DFT results

Na3InSnVO6 in C2, monoclinic
functional: r2SCAN+U
maximum on-site magnetic moment: 2.27 μ_B
saturation magnetization: 0.00 T
energy by which FM order is favored over the best competing order: -6 meV per magnetic atom

NaPd6PuO8 in Pm-3, cubic
functional: r2SCAN
maximum on-site magnetic moment: 3.89 μ_B
saturation magnetization: 0.26 T
unsigned degree of spin polarisation at EF: 64 %
energy by which FM order is favored over the best competing order: 4 meV per magnetic atom

MnIn11W12O48 in Cmmm, orthorhombic
functional: r2SCAN+U
remark: the magnetic order is undecided
maximum on-site magnetic moment: 3.78 μ_B
saturation magnetization: 0.22 T
energy by which FM order is favored over the best competing order: 0.0 meV per magnetic atom

antipovite (Cu5O2(PO4)2)
functional: r2SCAN+U+rVV10
maximum on-site magnetic moment: 0.70 μ_B
saturation magnetization: 0.00 T
energy by which FM order is favored over the best competing order: -15 meV per magnetic atom

Ba3Ir2O7 in I4/mmm, tetragonal
functional: r2SCAN
remark: the magnetic order is undecided
maximum on-site magnetic moment: 0.23 μ_B
saturation magnetization: 0.00 T
unsigned degree of spin polarisation at EF: 0.00 %
energy by which FM order is favored over the best competing order: -3 meV per magnetic atom

RuNb2O5 in P-1, triclinic
functional: r2SCAN
remark: the magnetic order is undecided
maximum on-site magnetic moment: 0.11 μ_B
saturation magnetization: 0.00 T
unsigned degree of spin polarisation at EF: 4 %
energy by which FM order is favored over the best competing order: 0.0 meV per magnetic atom

Co3Pt2Ga8 in Cmmm, orthorhombic
functional: r2SCAN
maximum on-site magnetic moment: 0.50 μ_B
saturation magnetization: 0.00 T
unsigned degree of spin polarisation at EF: 16 %

Ti2Si in P6_3/mmc, hexagonal
functional: r2SCAN
remark: the magnetic order is undecided
maximum on-site magnetic moment: 0.27 μ_B
saturation magnetization: 0.00 T
unsigned degree of spin polarisation at EF: 0.00 %
energy by which FM order is favored over the best competing order: -2.2 meV per magnetic atom

EuHfF7 in P21
functional: r2SCAN+rVV10
remark: the magnetic order is undecided
maximum on-site magnetic moment: 5.86 μ_B
saturation magnetization: 0.50 T
energy by which FM order is favored over the best competing order: 0.0 meV per magnetic atom

Mg2FeRuO6 in R3
functional: r2SCAN+U
maximum on-site magnetic moment: 3.85 μ_B
saturation magnetization: 0.23 T
energy by which FM order is favored over the best competing order: -183 meV per magnetic atom

Li3Ba4H10 in I4/mmm, tetragonal
functional: r2SCAN+rVV10
remark: the magnetic order is undecided
maximum on-site magnetic moment: 0.09 μ_B
saturation magnetization: 0.05 T
unsigned degree of spin polarisation at EF: 100 %

Fe2Co3Si in P-3m1, trigonal
functional: r2SCAN
maximum on-site magnetic moment: 3.11 μ_B
saturation magnetization: 1.89 T
unsigned degree of spin polarisation at EF: 34 %
energy by which FM order is favored over the best competing order: 108 meV per magnetic atom

Co3Si in Cmmm
functional: r2SCAN
maximum on-site magnetic moment: 2.07 μ_B
saturation magnetization: 1.17 T
unsigned degree of spin polarisation at EF: 43 %
energy by which FM order is favored over the best competing order: 24 meV per magnetic atom

Fe3B2 in P4/mbm, tetragonal
functional: PBEsol
maximum on-site magnetic moment: 1.79 μ_B
saturation magnetization: 1.42 T
unsigned degree of spin polarisation at EF: 28 %
energy by which FM order is favored over the best competing order: 68 meV per magnetic atom

FeIn2Se3S in Pc, monoclinic
functional: r2SCAN+rVV10
remark: the magnetic order is undecided
maximum on-site magnetic moment: 3.27 μ_B
saturation magnetization: 0.00 T
unsigned degree of spin polarisation at EF: 0.00 %

Gd2Si2O7 in P2_1/c, monoclinic
functional: r2SCAN
remark: the magnetic order is undecided
maximum on-site magnetic moment: 6.88 μ_B
saturation magnetization: 0.00 T